Calculated properties

r2SCAN+rVV10 gives Ba6Bi2AsN in P2_1/c a quadrupole coupling size (As) of 16.4 MHz, a highest NQR line (As) of 8.53 MHz, a field gradient Vzz (N) of 0.46 ×10²¹ V/m², a field gradient's asymmetry (N) of 0.50, a quadrupole coupling size (N) of 0.228 MHz and a highest NQR line (N) of 0.199 MHz.
r2SCAN gives Au6ZnGa2 in C2/m a quadrupole coupling size (Ga) of 22.1 MHz and a highest NQR line (Ga) of 11.2 MHz.
r2SCAN gives Nd2O2S in P-3m1 a quadrupole coupling size (S) of 1.86 MHz and a highest NQR line (S) of 0.931 MHz.
r2SCAN+rVV10 predicts that MnZrS4 in P2/m has a quadrupole coupling size (Zr) of 10.1 MHz and a highest NQR line (Zr) of 2.98 MHz.